DFT results

Task: estimate the r²SCAN+rVV10 with HSE06 band edges result for monoclinic HfZrO4(001) [ferroelectric hafnia (100)] contacted by TaP(001) (remark: this method failed a lab check: a barrier's change between two metals on one substrate).
Answer: n-type Schottky barrier height 1.79 eV and p-type Schottky barrier height 3.93 eV

Task: estimate the r2SCAN meta-GGA result for La2Zn4GaGe3 in P-4m2, no. 115.
Answer: magnitude of the Ga quadrupole coupling constant 39.0 MHz and highest ν_NQR(Ga) 19.5 MHz

Task: estimate the r²SCAN+rVV10 result for LaYAs in I4/mmm, no. 139.
Answer: 400–700 nm absorption cross section per volume of a sphere in water in the small-particle limit 21 μm²/μm³ and 700–1350 nm absorption cross section per volume of a sphere in water in the small-particle limit 6.1 μm²/μm³

Q: What does HSE06 hybrid DFT give for K2CaP2O6 in R-3m, no. 166?
A: The calculated VBM–CBM gap is 6.26 eV.